{"compound": "CaPdZn", "space_group": "Pnma", "system": "(101) surface", "method": "DFT-r2SCAN", "surface formation energy [J/m^2]": 0.82}